Compound, Space group, Theory, Result, lab value
CrBON, Pmc21, DFT (r2SCAN), energy above the convex hull 549 meV atom⁻¹; cohesive energy per atom 5.48 eV atom⁻¹; density 4.62 g/cm3, -
Tl3La2AcSe6, C2/m, r2SCAN+rVV10, energy above the convex hull 12 meV atom⁻¹; cohesive energy per atom 4.61 eV atom⁻¹; density 6.80 g/cm3; formation energy with SOC -1.603 eV atom⁻¹, -
RbTlCaI4, I4mm, r2SCAN+rVV10, energy above the convex hull 96 meV atom⁻¹; cohesive energy per atom 3.01 eV atom⁻¹; density 4.33 g/cm3; formation energy with SOC -1.371 eV atom⁻¹, -
RbK2GdV2O8, P-3m1, DFT (r2SCAN), energy above the convex hull 2 meV atom⁻¹; cohesive energy per atom 5.53 eV atom⁻¹; density 3.86 g/cm3, -
zirconium titanate, P2/c, DFT (r2SCAN), energy above the convex hull 5 meV atom⁻¹; cohesive energy per atom 7.15 eV atom⁻¹; density 5.30 g/cm3, "ZrTiO4 (orthorhombic, Pbcn): density = 5.15 g/cm³ (theoretical density from unit cell)"
SrEuH2Br2, P4mm, DFT (r2SCAN), energy above the convex hull 2 meV atom⁻¹; cohesive energy per atom 3.47 eV atom⁻¹; density 5.22 g/cm3, -
Tl4La3YS8, R-3m, r2SCAN+rVV10, energy above the convex hull 17 meV atom⁻¹; cohesive energy per atom 4.92 eV atom⁻¹; density 5.84 g/cm3; formation energy with SOC -1.690 eV atom⁻¹, -
BaFe(BO3)2, P-1, r2SCAN+U, energy above the convex hull 85 meV atom⁻¹; density 4.25 g/cm3, -